Simulation summary

GGA-PBEsol gives CSnTa<sub>2</sub> (space group R-3m) a unit cell volume (hexagonal axes) of 186.7 Å³ and a number of formula units Z of 3. r²SCAN+U predicts that AgCr<sub>2</sub>CuO<sub>4</sub> (space group P-6m2) has a unit cell volume (Z = 1) of 91.44 Å³. r2SCAN meta-GGA predicts that GaIn<sub>3</sub>N<sub>4</sub> (space group R-3m) has a unit cell volume (hexagonal axes, 24 atoms) of 284.5 Å³. AM05 predicts that N<sub>5</sub>Ti<sub>4</sub>Zr (space group Immm) has a unit cell volume (20 atoms) of 197.5 Å³ and a volume per atom of 9.874 Å³. GGA-PBE predicts that F<sub>12</sub>Mg<sub>4</sub>Na<sub>3</sub>Rb (space group Im-3m) has a unit cell volume of 508.2 Å³ and a number of formula units Z of 2. revTPSS predicts that IrSiV<sub>6</sub> (space group Pm-3) has a unit cell volume (8 atoms) of 104.1 Å³. GGA-PBEsol gives F<sub>2</sub>Ge (space group P4/nmm) a unit cell volume of 73.75 Å³ and a number of atoms in the cell of 6. r2SCAN meta-GGA predicts that BiNaO<sub>6</sub>Tc<sub>2</sub> (space group R3) has a unit cell volume (hexagonal axes) of 360.0 Å³ and a number of formula units Z of 3. HSE06 hybrid DFT predicts that AlInLa<sub>2</sub>O<sub>6</sub> (space group R-3) has a unit cell volume (hexagonal axes, 30 atoms) of 371.6 Å³. HSE06+D3 predicts that Cs<sub>3</sub>KS<sub>8</sub>W<sub>2</sub> (space group C2/c) has a unit cell volume of 1787 Å³, a number of formula units Z of 4 and a volume per atom of 31.91 Å³. GGA-PBEsol gives Mo<sub>4</sub>Nb<sub>3</sub>Ta (space group Pmm2) a unit cell volume of 133.3 Å³ and a number of formula units Z of 1. HSE06+D3(BJ) gives BiF<sub>12</sub>MgSb (space group P1) a unit cell volume (15 atoms) of 205.6 Å³. r²SCAN+U gives Br<sub>4</sub>I<sub>2</sub>MoZr (space group C2/m) a unit cell volume (Z = 2) of 570.1 Å³. r²SCAN+rVV10 gives phoenicochroite (CrO<sub>5</sub>Pb<sub>2</sub>) a unit cell volume (Z = 4) of 503.4 Å³. r²SCAN+D3(BJ) predicts that Ga<sub>8</sub>S<sub>2</sub>SeTe<sub>5</sub> (space group Pm) has a unit cell volume (16 atoms) of 440.6 Å³. r2SCAN meta-GGA predicts that Al<sub>6</sub>Mg<sub>4</sub>S<sub>13</sub> (space group I-43m) has a unit cell volume of 1126 Å³ and a number of formula units Z of 2. r2SCAN meta-GGA gives CsF<sub>2</sub>Tl (space group C2/m) a unit cell volume (Z = 4) of 396.9 Å³. r2SCAN meta-GGA gives AlGa3Se6 (space group Cm) a unit cell volume (20 atoms) of 560.5 Å³. r²SCAN+rVV10 gives BaCa<sub>2</sub>MgSe<sub>4</sub> (space group Cmcm) a unit cell volume of 890.6 Å³ and a number of atoms in the cell of 32. WC gives Ag<sub>2</sub>NaTe<sub>2</sub>Tl (space group P-3m1) a unit cell volume of 162.0 Å³ and a number of formula units Z of 1. r2SCAN meta-GGA gives O<sub>7</sub>P<sub>2</sub>Th (space group R-3m) a unit cell volume (hexagonal axes) of 578.7 Å³ and a number of formula units Z of 3. PBE+D3(BJ) predicts that aurivilliusite (Hg<sub>2</sub>IO) has a unit cell volume (Z = 8) of 824.8 Å³ and a volume per atom of 25.77 Å³. revTPSS gives TlAlS2 (space group I-4m2) a unit cell volume of 182.9 Å³, a number of formula units Z of 2 and a volume per atom of 22.86 Å³. GGA-PBEsol predicts that FeIn<sub>5</sub>Y<sub>3</sub> (space group P-62m) (remark: not the ground state) has a unit cell volume (9 atoms) of 206.6 Å³. GFN1-xTB (tight binding) predicts that GaIn<sub>2</sub>AlP<sub>4</sub> (space group No. 111) has a unit cell volume of 190.8 Å³ and a number of formula units Z of 1. PET-OMAD-S (machine-learned potential) gives Na2O (space group Pnma) a unit cell volume of 159.1 Å³, a number of formula units Z of 4 and a volume per atom of 13.26 Å³. GGA-PBEsol gives AsNbSc (space group P4/nmm) a unit cell volume (Z = 2) of 107.8 Å³ and a volume per atom of 17.97 Å³. r²SCAN+D3(BJ) predicts that trigonal Te (space group P3121) has a unit cell volume (3 atoms) of 101.5 Å³. GGA-PBE predicts that O<sub>2</sub>Si (space group P6<sub>2</sub>22) has a unit cell volume (Z = 3) of 125.9 Å³ and a volume per atom of 13.99 Å³. HSE06 hybrid DFT gives Cd<sub>8</sub>S<sub>2</sub>Se<sub>3</sub>Te<sub>3</sub> (space group P1) a unit cell volume of 484.3 Å³ and a number of atoms in the cell of 16. r²SCAN+D3(BJ)-ATM predicts that Ge2H4O2SSe (space group Pc) has a unit cell volume of 290.7 Å³, a number of formula units Z of 2 and a volume per atom of 14.54 Å³. GGA-PBE predicts that NbNiSi4 (space group F222) has a unit cell volume (24 atoms) of 333.4 Å³ and a volume per atom of 13.89 Å³.